GGA-PBEsol gives Ga$_3$RhLa (space group I4mm) a V/N of 19.3 Å³/atom.